First-principles data

Crystal, Symmetry, Case, Theory, Remark, Result
B2 TmSb, -, 121Sb Mössbauer spectrum, r2SCAN+rVV10, -, antimony isomer shift referenced to InSb 0.39 mm/s; signed quadrupole coupling constant (QCC) of Sb 0.00 mm/s
GeTe2(20-21) slab, P63mc, -, r2SCAN+rVV10, -, specific surface energy 0.26 J m-2
NaLi2AsS4, I-42m, -, r2SCAN meta-GGA, -, EFG Vzz (S) 22.2 ×10²¹ V/m²; S quadrupolar asymmetry parameter ηQ 0.01; modulus of the sulfur nuclear quadrupole coupling e²Qq/h 37.2 MHz; highest NQR transition frequency for S 18.6 MHz
Sr3Sc2O6, I4/mmm, -, r2SCAN meta-GGA, -, ion-clamped dielectric constant 3.74; lattice contribution to the static dielectric constant 21.1; index of refraction (n) 1.93; optical birefringence 0.009; normal-incidence reflectance below the band gap 0.101; electronic polarisability 18.8 Å³ per formula unit
Ti2VO5, C2/c, -, r2SCAN+U, -, mass density 4.40 g/cm³; formation energy with respect to competing phases 11 meV per atom
kesterite Ag2ZnGeS4, I-4, "Zn on Ag's site, site 2a at 0 0 0, in the growth that favours it most", r2SCAN with HSE06 band edges, further charges may be stable, formation energy with the Fermi level at midgap 0.39 eV
Al7P3As4, R3m, -, PET-OMAD-S (machine-learned potential), -, "C44 33.91 GPa; Poisson's ratio (Hill) 0.277; hardness (Vickers, empirical estimate) 5.861 GPa; longitudinal acoustic velocity (polycrystalline average) 6.304 km/s; transverse sound velocity vt of the polycrystalline aggregate 3.503 km/s; ΘD (elastic) 415.8 K"
MgNb2Ir3, P4/mmm, -, GGA-PBEsol, -, C33 281.7 GPa; C44 121.9 GPa; polarization-averaged intraband plasma energy 6.369 eV; Drude plasma frequency for light polarized in the basal plane 6.740 eV; Drude plasma frequency for light polarized along c 5.554 eV; directionally averaged resistivity–mean free path product 7.421 10⁻¹⁶ Ω m²
Ni3Zn2Ge, Cmmm, -, r2SCAN meta-GGA, -, density of states at the Fermi energy 0.49 per eV per atom
La3Ga2, C2/c, -, r2SCAN meta-GGA, -, EFG Vzz (Ga) -3.06 ×10²¹ V/m²; Ga quadrupolar asymmetry parameter ηQ 0.66; modulus of the gallium nuclear quadrupole coupling e²Qq/h 12.6 MHz; highest NQR transition frequency for Ga 6.76 MHz
Sr2CuSn3, Fmmm, -, r2SCAN meta-GGA, -, imaginary dielectric function ε2 (interband only) at 0.5 eV 23; imaginary dielectric function ε2 (interband only) at 0.75 eV 18; imaginary dielectric function ε2 (interband only) at 1 eV 15; imaginary dielectric function ε2 (interband only) at 1.25 eV 12; imaginary dielectric function ε2 (interband only) at 1.5 eV 15; imaginary dielectric function ε2 (interband only) at 2 eV 23
coesite (SiO2), -, -, r2SCAN meta-GGA, -, band center of the strongest IR absorption 1069 cm-1; IR intensity of the most intense mode 569 km/mol; total IR intensity 2534 km/mol; frequency of the highest polar LO mode 1264 cm-1